DFT results

According to r²SCAN+D3(BJ), mercury oxide (HgO) (space group #154) (remark: doubtful: two programs disagree under rev-vdW-DF2) has a volume of the unit cell of 97.31 Å³ and a number of formula units Z of 3. According to PET-OMAD-S (machine-learned potential), In2B2PAs3 (space group P-4m2) has a volume of the unit cell of 156.0 Å³ and a number of atoms in the cell of 8. According to PBE+U, Co3Eu2PbTb (space group #63) has a volume of the unit cell (28 atoms) of 650.7 Å³ and a volume per atom of 23.24 Å³. At the r2SCAN meta-GGA level, O8PbSi2Sn (space group #10) shows a volume of the unit cell (Z = 1) of 123.7 Å³. At the r2SCAN meta-GGA level, InN3Ti2 (space group #164) shows a volume of the unit cell (6 atoms) of 63.24 Å³. According to GGA-PBE, ordered Ge0.8Sn0.2S0.6Te0.4 (space group #107) has a volume of the unit cell of 504.3 Å³ and a number of atoms in the cell of 20. At the PBE+D3(BJ) level, alpha-stannous oxide (space group #129) shows a volume of the unit cell of 69.94 Å³, a number of formula units Z of 2 and a volume per atom of 17.49 Å³. According to r2SCAN meta-GGA, FeRhIr3 (space group P-1) has a volume of the unit cell of 138.0 Å³, a number of formula units Z of 2 and a volume per atom of 13.80 Å³. According to DFT-LDA, Sb4Se3Te3 (space group P2/m) has a volume of the unit cell of 285.1 Å³ and a number of formula units Z of 1. According to optB86b-vdW, α-germanium(II) sulfide has a volume of the unit cell (8 atoms) of 165.6 Å³. According to r2SCAN meta-GGA, AlB2-type MgB2 (space group P6/mmm) has a volume of the unit cell (3 atoms) of 28.61 Å³. According to rVV10, L10 PdPt has a volume of the unit cell of 31.90 Å³, a number of atoms in the cell of 2 and a volume per atom of 15.95 Å³.